Computed values

When MoNb₂Ru in P4/mmm, no. 123 is calculated with LDA, the volume is 15.5 Å³/atom.
When ReW in Pm3̄m, no. 221 is calculated with PBEsol, the energy of formation is 0.10 eV/atom.
When F₄O₄Zr₃ in Cmmm, no. 65 is calculated with r2SCAN, the density is 4.50 g/cm³ and the cohesive energy is 6.76 eV/atom.
We ran r2SCAN+rVV10 on Bi₂CsHf₃Sb₃ in P6₃/mmc, no. 194 and found that its volume is 31.6 Å³/atom.
We ran r2SCAN on CLi₃Lu₃Si₂ in P6̄2m, no. 189 and found that its volume is 16.8 Å³/atom.
When Ag₃O in P3̄1m, no. 162 is calculated with linear response in r2SCAN, the electron-phonon coupling λ is 0.14.
We ran r2SCAN on CdLi₂O₄Si in Pnma, no. 62 and found that its calculated least direct gap is 3.61 eV.
We ran AM05 on L21 AlNbRu₂ (under 9 GPa) and found that its density of states within about 0.2 eV of the Fermi level is 0.091 states/eV per atom.